{"compound": "LaRuPO", "space_group": "P4/nmm", "method": "r²SCAN", "average La Bader charge [e]": 2.01, "average Ru Bader charge [e]": -0.12, "average P Bader charge [e]": -0.55, "average O Bader charge [e]": -1.34}
{"compound": "C₆H₁₄Bi₂I₈N₂O₄S₂", "space_group": "P2₁", "method": "r2SCAN+rVV10", "average I Bader charge [e]": -0.48}
{"compound": "Tl8HfMo6O24", "space_group": "C2/m", "method": "r²SCAN", "average Tl Bader charge [e]": 0.85, "average Hf Bader charge [e]": 2.79, "average Mo Bader charge [e]": 2.68, "average O Bader charge [e]": -1.07}
{"compound": "Fe12SiB5", "space_group": "Immm", "method": "r²SCAN", "average Fe Bader charge [e]": 0.32, "average Si Bader charge [e]": -0.39, "average B Bader charge [e]": -0.68}